Calculated properties

Compound & Symmetry & Theory & Net moment per formula unit [μB] \\
\hline
CsSi & C2/c & r2SCAN+rVV10 & 0.00 \\